First-principles data

Compound & Space group & System & Functional & Longest distance from Sb to its first shell of neighbours [Å] \\
\hline
TlSbF$_6$ & C2/m, monoclinic & biaxial ε$_∥$ = -1%, (001) plane & DFT (PBEsol) & 1.911 \\